First-principles data

* Be2Ge2As3P [C2]: Slack's formula on r²SCAN's elastic constants Slack-model lattice thermal conductivity κ<sub>L</sub> at room temperature 21.7 W/m-K